At the r2SCAN level, LiPt₇ (Fm3̄m) shows a calculated density of 19.25 g/cm³, a ΔE vs. competing phases of -44 meV per atom, a cohesive energy E_c of 5.44 eV/atom and a density of states at the Fermi level of 1.09 per eV per atom.